1. Ca4Cl5P in C2/m, uniaxial strain ∥ [100]: -1%: r2SCAN static dielectric constant ε_0 7.0
2. chalcopyrite MgSiAs2 in I-42d: PBEsol (remark: doubtful) static dielectric constant ε_0 12.5